PtRh2S4 (space group I41/amd), neutral S vacancy, 28-atom cell | r²SCAN | average outward movement of the atoms coordinating the defect site 0.115 Å | maximum host-atom displacement 0.358 Å